[SevenNet-0 (machine-learned potential)] NbRu in P-6m2: unit cell volume (2 atoms) = 32.48 Å³, volume per atom = 16.24 Å³